Computed values

Within r2SCAN, Mn2Al5Ge5 (Cmcm) is found to have a net magnetic moment μ of 0.00 μB per atom.

Hf5Fe2Cu (Cm) was studied in r2SCAN (remark: the magnetic order is undecided), where its net magnetic moment μ equals 0.41 μB per atom.

AgCrSnS3 (Cmcm) was studied in r2SCAN, where its net magnetic moment μ equals 0.00 μB per atom.

Within r2SCAN, Zr3Pd4Sb4 (P-43m) is found to have a net magnetic moment μ of 0.00 μB per atom.

Within r2SCAN, YScNi10 (Pmmm) is found to have a net magnetic moment μ of 0.32 μB per atom.

Within r2SCAN, BaGa4O7 (P-31c) is found to have a net magnetic moment μ of 0.00 μB per atom.

Cd2PI (P212121) was studied in r2SCAN, where its net magnetic moment μ equals 0.00 μB per atom.

Within r²SCAN+U, ZnMn(SeO4)2 (I-4m2) is found to have a net magnetic moment μ of 0.00 μB per atom.

ZrCoNiSi2 (I-4m2) was studied in r2SCAN, where its net magnetic moment μ equals 0.00 μB per atom.

Within r²SCAN+U, PuAmO3 (Pnma) is found to have a net magnetic moment μ of 2.20 μB per atom.

V2Cr4C3P3 (C2/c) was studied in r2SCAN, where its net magnetic moment μ equals 0.00 μB per atom.

KSr2GdSn12O16 (P3) was studied in r2SCAN (remark: the magnetic order is undecided), where its net magnetic moment μ equals 0.22 μB per atom.

Within r2SCAN, CoNi5Cu4 (P4/mmm) is found to have a net magnetic moment μ of 0.38 μB per atom.

LuCo3Cr4O12 (Im-3) was studied in r2SCAN, where its net magnetic moment μ equals 0.00 μB per atom.

Within r2SCAN, ScHfCu2 (Fm-3m) is found to have a net magnetic moment μ of 0.00 μB per atom.

CsCl-type TiFe was studied in B3LYP, where its net magnetic moment μ equals 0.00 μB per atom.